First-principles data

formula & space group & method & result \\
\hline
SrAg2SnS4 & I222 & DFT-r2SCAN & calculated band gap 0.57 eV \\
Hf4 O5 & I4/m & DFT-r2SCAN & density of states within about 0.4 eV of the Fermi level 0.300 states/eV per atom \\